Q: What does r2SCAN give for SnSi2 (I-4m2) (-1% biaxial strain in the (001) plane)?
A: The V/N is 24.3 Å3/atom.